First-principles data

Within HSE06 + SOC, SnGe3Te4 (space group R3m) is found to have an effective mass of holes mh along the highest-mass direction of 0.13 m0, a density-of-states mass md* for holes of 0.095 m0 and an effective density of states in the valence band at room temperature of 7.4e+17 cm^-3.